- cubic ScTcAl$_2$ intermetallic (#225): r2SCAN unit cell volume 253.0 Å³, number of atoms in the cell 16, volume per atom 15.81 Å³
- rhombohedral CdHgTe$_2$ (cadmium mercury telluride) (#160): PET-OMat-S (machine-learned potential) volume of the conventional unit cell (hexagonal axes) 881.0 Å³, number of formula units Z 6
- rhombohedral MgCdO$_2$ (magnesium cadmium oxide) (#166): r2SCAN volume of the conventional unit cell (hexagonal axes) 133.7 Å³, number of formula units Z 3
- tetragonal CoRh intermetallic (#123): r2SCAN unit cell volume 25.48 Å³, number of atoms in the cell 2, volume per atom 12.74 Å³
- CaAg8Bi3 (P3m1): r2SCAN unit cell volume 260.0 Å³, number of formula units Z 1
- SrAgIn2Sn (I4mm): r2SCAN volume of the conventional unit cell (Z = 2) 271.0 Å³
- monoclinic WRuN (tungsten ruthenium nitride) (#12): r2SCAN+SOC unit cell volume (Z = 4) 137.9 Å³
- Li2VF5 (C2/c): r2SCAN+U unit cell volume 333.4 Å³, number of atoms in the cell 32, volume per atom 10.42 Å³
- tetragonal Ta$_4$Pd intermetallic (#139): PET-MAD-S 1.6 (machine-learned potential) unit cell volume (Z = 2) 173.6 Å³, volume per atom 17.36 Å³
- cubic NaIn$_3$ intermetallic (#221): r2SCAN cell volume (4 atoms) 100.3 Å³, volume per atom 25.06 Å³
- tetragonal Sr$_5$Pt$_2$Sn intermetallic (#140): r2SCAN volume of the unit cell (Z = 4) 1046 Å³, volume per atom 32.68 Å³
- trigonal SrLaAg$_2$Bi$_2$ intermetallic (#164): HSE06 unit cell volume (Z = 1) 176.8 Å³, volume per atom 29.46 Å³